monoclinic Ni2Mn3O8 (C2/m, no. 12)
functional: Boltzmann equation in the hybrid HSE06
remark: without scattering by spins
κ_L anisotropy (max/min) at room temperature from the HSE06 phonon BTE: 1.95
κ_L along the lowest-κ direction at room temperature (HSE06, BTE): 16.15 W m-1 K-1
directionally averaged HSE06 κ_L at room temperature: 25.7 W m-1 K-1